DFT results

formula & symmetry & functional & result \\
\hline
Mg$_{4}$Te$_{3}$Se & P6$_{3}$mc, #186 & MS2 & cell volume 506.2 Å³; number of atoms in the cell 16; volume per atom 31.64 Å³ \\
rock-salt RbBr & Fm-3m & PBE+D3(BJ) & cell volume 330.4 Å³; number of formula units Z 4 \\